{"formula": "tetragonal YAgSe2(100) surface", "sg": "P-421m", "case": "13.2 Å thick layer", "xc": "HSE06", "CBM depth below vacuum [eV]": 4.18}
{"formula": "tetragonal CaMg2NAs", "sg": "P4/mmm", "xc": "HSE06", "E_f [eV/atom]": -0.92}
{"formula": "triclinic C3H10N10O", "sg": "P-1", "xc": "r²SCAN+rVV10", "bulk/shear modulus ratio": 2.12, "longitudinal elastic wave velocity (v_l) [km s⁻¹]": 4.21, "shear-wave speed c_s [km s⁻¹]": 2.27, "average acoustic velocity [km s⁻¹]": 2.53, "Debye temperature T_D [K]": 369, "minimum lattice contribution to the thermal conductivity [W/m·K]": 1.2}
{"formula": "cubic SrSc2O4", "sg": "Fd-3m", "xc": "HSE06", "HSE06 lattice thermal conductivity in the a direction at 300 K from the phonon BTE [W/m·K]": 8.10, "phononic thermal conductivity κ_ph parallel to the crystallographic b axis at 300 K from the BTE at the HSE06 level [W/m·K]": 8.10, "phonon thermal conductivity along c at 300 K from Boltzmann transport calculations with the HSE06 hybrid functional [W/m·K]": 8.10, "thermal-conductivity-weighted median phonon mean free path at 300 K from HSE06 BTE calculations [nm]": 36.2, "HSE06-BTE average κ_lat at 300 K with no isotope scattering [W/m·K]": 8.12, "Γ_4ph/Γ_total of heat-carrying modes (300 K, BTE, HSE06) [%]": 3.7}
{"formula": "SrF2(111)/XeF2(110) interface", "xc": "r²SCAN+rVV10", "work of separation per unit area [J/m²]": 0.226, "shortest interatomic distance across the interface [angstrom]": 2.69, "interfacial dipole [eV]": 0.295}
{"formula": "tetragonal Ta4Co5Sb5", "sg": "I-4", "xc": "HSE06", "calculated minimum direct energy gap [eV]": 1.87, "calculated energy gap including spin-orbit interaction [eV]": 1.51, "calculated smallest same-k valence-to-conduction gap with SOC [eV]": 1.85}
{"formula": "tetragonal Li7NbN4", "sg": "P42/nmc", "xc": "HSE06", "calculated E_g [eV]": 3.97}
{"formula": "Ba2CoO4", "sg": "P21/c", "xc": "r2SCAN", "K_0 [GPa]": 64}